Computed values

At the a calculation of effective masses (r2SCAN on HSE06's structure, without spin-orbit coupling) level, calcite-type zinc carbonate shows a depth of the highest opposite-spin valence state below the valence band maximum of 0.00 eV.